compound  space group  functional  result
orthorhombic BaOSZn  Cmcm, No. 63  revPBE  conventional cell volume (16 atoms) 329.3 Å³
orthorhombic zirconium nickel nitride Zr3NiN  Cmcm, No. 63  GGA-PBEsol  cell volume 314.2 Å³; number of atoms in the cell 20; volume per atom 15.71 Å³
Mg2Zn3Se5  Imm2  HSE  unit cell volume 486.8 Å³; number of formula units Z 2
KZr4Cu2Si4P2Se2F  I4/mmm  r²SCAN+rVV10  unit cell volume 578.6 Å³; number of atoms in the cell 32
tetragonal AgCu2PS4  I-42m, No. 121  r²SCAN  cell volume V 294.1 Å³; number of atoms in the cell 16
monoclinic tantalum niobium chromium boride TaNbCr2B4  Cm, No. 8  r²SCAN  unit cell volume 315.4 Å³; number of formula units Z 4
monoclinic intermetallic La4NiPt3Zn2  Cm, No. 8  GGA-PBEsol  cell volume (Z = 2) 429.7 Å³
Ge7C  Pmm2  DFT-LDA  unit cell volume (8 atoms) 150.6 Å³
monoclinic thallium silver gallium telluride Tl4AgGaTe4  C2, No. 5  r²SCAN  cell volume 679.4 Å³; number of formula units Z 2
tetragonal intermetallic ZrMn2  I4/mmm, No. 139  PET-OMat-S (machine-learned potential)  cell volume V 86.23 Å³; number of formula units Z 2; volume per atom 14.37 Å³
Ge3S5Se  R3  r²SCAN+rVV10  cell volume V (hexagonal axes, Z = 3) 547.9 Å³
triclinic strontium manganese ruthenium fluoride Sr7MnRu8F48  P1, No. 1  r²SCAN  volume of the conventional unit cell (64 atoms) 831.4 Å³; volume per atom 12.99 Å³
tetragonal intermetallic LaMg8Al4  I4/mmm, No. 139  r²SCAN  unit cell volume 558.5 Å³; number of atoms in the cell 26
Zn8Te3Se5  Cm  rVV10  volume of the unit cell (32 atoms) 825.6 Å³
orthorhombic barium nickel nitride Ba2NiN2  Fmmm, No. 69  PBE0  conventional cell volume 430.2 Å³; number of atoms in the cell 20
orthorhombic barium magnesium telluride Ba2MgTe3  Pnma, No. 62  r²SCAN  unit-cell volume (Z = 4) 911.3 Å³; volume per atom 37.97 Å³
Sn3SeS  Cmcm  r²SCAN  unit cell volume (20 atoms) 538.4 Å³
trigonal C2Ge2Si3Sn  P3m1, No. 156  GFN1-xTB (tight binding)  cell volume V 132.3 Å³; number of atoms in the cell 8
orthorhombic Al3BP3Sb  Amm2, No. 38  r²SCAN  cell volume (Z = 2) 321.2 Å³
monoclinic Cr2O13P3  P21/c, No. 14  r²SCAN+U  unit cell volume 892.1 Å³; number of atoms in the cell 72; volume per atom 12.39 Å³
orthorhombic H2HfSe  Pmn21, No. 31  r²SCAN  volume of the conventional unit cell 95.77 Å³; number of formula units Z 2
double perovskite Ba2NiO6W  -  r²SCAN+U  conventional cell volume 528.8 Å³; number of atoms in the cell 40
ScHf3Ir4  Pmmm  r²SCAN  unit-cell volume (Z = 1) 137.2 Å³
zinc-blende CdS  F-43m  SCAN  unit cell volume 200.8 Å³; number of atoms in the cell 8; volume per atom 25.10 Å³
cubic intermetallic PtIn4  Im-3m, No. 229  r²SCAN  cell volume (10 atoms) 251.1 Å³
α-GaN  -  AM05  unit cell volume 46.04 Å³; number of formula units Z 2
monoclinic Cd4SSeTe2  Pm, No. 6  SevenNet-0 (machine-learned potential)  conventional cell volume 256.7 Å³; number of atoms in the cell 8
orthorhombic molybdenum bromide MoBr3  Pmmn, No. 59  optB86b-vdW  cell volume 452.2 Å³; number of atoms in the cell 16
perovskite GdO3Ti  -  r²SCAN  volume of the conventional unit cell (Z = 4) 234.8 Å³
AgAlSnSe4  I-4  r²SCAN+rVV10  conventional cell volume 373.8 Å³; number of formula units Z 2
Cs8Co2Se6I3  P1  r²SCAN+rVV10  cell volume 765.1 Å³; number of atoms in the cell 19; volume per atom 40.27 Å³
trigonal lead germanide PbGe15  P3m1, No. 156  PET-OMat-S (machine-learned potential)  conventional cell volume 401.3 Å³; number of formula units Z 1